DFT results

crystal  case  method  remark  result
amorphous Al53Mg47 oxynitride with 7% N  -  r²SCAN+rVV10  a learned potential made the glass  vibrational entropy at 300 K 1.73 k_B per atom; zero-point energy 83.9 meV/atom
A15 trichromium silicide (Cr3Si)  +1% (001) biaxial strain  PBEsol+DMFT  -  electronic heat capacity coefficient γ 8.188 mJ/(mol K²)